First-principles data

InSnVF₆ [P1, no. 1] by r²SCAN+U+rVV10 and HSE06 => maximum longitudinal piezoelectric coefficient e33* 0.65 C m⁻², largest longitudinal piezoelectric modulus d 17.5 pC/N, largest piezoelectric shear constant d 26.4 pC/N, absolute value of the hydrostatic piezoelectric charge coefficient 18.5 pC/N, maximum longitudinal piezoelectric voltage coefficient 151 mV m/N, maximum piezoelectric coupling k² for the thickness mode 7.0 %
GaSiPS [P3m1, no. 156] by r²SCAN+rVV10 and r²SCAN => maximum longitudinal piezoelectric coefficient e33* 0.04 C m⁻², largest longitudinal piezoelectric modulus d 2.0 pC/N, largest piezoelectric shear constant d 4.7 pC/N, absolute value of the hydrostatic piezoelectric charge coefficient 0.3 pC/N, maximum longitudinal piezoelectric voltage coefficient 27.1 mV m/N, maximum piezoelectric coupling k² for the thickness mode 0.0 %
Ga₃AsSe₃ [Cm, no. 8] by r²SCAN+rVV10 and r²SCAN => maximum longitudinal piezoelectric coefficient e33* 0.26 C m⁻², largest longitudinal piezoelectric modulus d 3.6 pC/N, largest piezoelectric shear constant d 6.9 pC/N, absolute value of the hydrostatic piezoelectric charge coefficient 2.4 pC/N, maximum longitudinal piezoelectric voltage coefficient 34.6 mV m/N, maximum piezoelectric coupling k² for the thickness mode 0.8 %
Bi₂ScInO₆ [R3, no. 146] by r2SCAN => maximum longitudinal piezoelectric coefficient e33* 4.61 C m⁻², largest longitudinal piezoelectric modulus d 89.0 pC/N, largest piezoelectric shear constant d 167 pC/N, absolute value of the hydrostatic piezoelectric charge coefficient 33.4 pC/N, maximum longitudinal piezoelectric voltage coefficient 125 mV m/N, maximum piezoelectric coupling k² for the thickness mode 39.6 %
AuF₄ [Fdd2, no. 43] by r²SCAN and HSE06 => maximum longitudinal piezoelectric coefficient e33* 0.17 C m⁻², largest longitudinal piezoelectric modulus d 4.3 pC/N, largest piezoelectric shear constant d 4.2 pC/N, absolute value of the hydrostatic piezoelectric charge coefficient 5.6 pC/N, maximum longitudinal piezoelectric voltage coefficient 138 mV m/N, maximum piezoelectric coupling k² for the thickness mode 2.7 %
β-silver metavanadate [Cm, no. 8] by r2SCAN => maximum longitudinal piezoelectric coefficient e33* 0.24 C m⁻², absolute value of the hydrostatic piezoelectric charge coefficient 0.7 pC/N, maximum piezoelectric coupling k² for the thickness mode 0.2 %
half-Heusler ScPdBi by r2SCAN => maximum longitudinal piezoelectric coefficient e33* 0.18 C m⁻², largest longitudinal piezoelectric modulus d 1.9 pC/N, largest piezoelectric shear constant d 3.3 pC/N, absolute value of the hydrostatic piezoelectric charge coefficient 0.0 pC/N, maximum longitudinal piezoelectric voltage coefficient 8.5 mV m/N, maximum piezoelectric coupling k² for the thickness mode 0.1 %
Ba₃Sb₂P [P-62m, no. 189] by r²SCAN+rVV10 and r²SCAN => maximum longitudinal piezoelectric coefficient e33* 0.02 C m⁻², largest longitudinal piezoelectric modulus d 1.0 pC/N, largest piezoelectric shear constant d 1.9 pC/N, absolute value of the hydrostatic piezoelectric charge coefficient 0.0 pC/N, maximum longitudinal piezoelectric voltage coefficient 10.5 mV m/N, maximum piezoelectric coupling k² for the thickness mode 0.0 %
BaAg₂GeSe₂S₂ [C2, no. 5] by r²SCAN+rVV10 and r²SCAN => maximum longitudinal piezoelectric coefficient e33* 0.19 C m⁻², largest longitudinal piezoelectric modulus d 4.5 pC/N, largest piezoelectric shear constant d 12.2 pC/N, absolute value of the hydrostatic piezoelectric charge coefficient 1.8 pC/N, maximum longitudinal piezoelectric voltage coefficient 43.6 mV m/N, maximum piezoelectric coupling k² for the thickness mode 0.4 %